Simulation summary

* O3-NaScO2 in R-3m: GGA-PBEsol conventional cell volume (hexagonal axes, 12 atoms) 139.5 Å³, volume per atom 11.62 Å³